| Formula | Space group | Functional | Result |
|---|---|---|---|
| ScAg2GaS4 | P1 | PET-MAD-S 1.6 (machine-learned potential) | volume of the unit cell (Z = 3) 547.5 Å³ |
| ZrAl3-type Pd3Tl | - | PET-OMAD-S (machine-learned potential) | unit cell volume (Z = 4) 257.2 Å³ |
| PbLa2SnO6 | R3 | LDA | cell volume (hexagonal axes) 464.0 Å³; number of atoms in the cell 30 |
| B2CoNi | Pmc2_1 | r2SCAN | unit cell volume 61.97 Å³; number of atoms in the cell 8 |
| CsBr2Cl (cesium dibromochloride) | Pmn2_1 | r²SCAN+rVV10 | cell volume 576.0 Å³; number of atoms in the cell 16; volume per atom 36.00 Å³ |
| ZnCr5S8 | I-4m2 | r2SCAN | unit-cell volume 504.3 Å³; number of atoms in the cell 28 |
| Ir2PbGa2 | P63/mmc | r²SCAN+rVV10 | volume of the unit cell 183.7 Å³; number of atoms in the cell 10; volume per atom 18.37 Å³ |
| P2S18 | C2 | r²SCAN+D4 | unit-cell volume 1109 Å³; number of formula units Z 2 |
| Li2Pt | P6/mmm | PBEsol | volume of the unit cell (3 atoms) 39.35 Å³ |
| Co2Ge2Ni | P3m1 | PBEsol | cell volume V (5 atoms) 62.34 Å³; volume per atom 12.47 Å³ |
| Lu2O2S (lutetium oxysulfide) | P-3m1 | PBEsol | unit cell volume (Z = 1) 75.26 Å³ |
| C2SiW | P3m1 | PET-MAD-S 1.6 (machine-learned potential) | unit cell volume (Z = 2) 91.34 Å³ |
| CIn2O | R-3m | BEEF-vdW | unit cell volume (hexagonal axes, Z = 6) 371.8 Å³ |
| B6Fe8Mn15 | Fm-3m | PBE | cell volume V 1154 Å³; number of atoms in the cell 116 |
| SnGe | Cmc21 | LDA | unit cell volume 210.8 Å³; number of formula units Z 4 |
| RuTi2Zn | P4/mmm | rev-vdW-DF2 | volume of the unit cell 59.14 Å³; number of formula units Z 1 |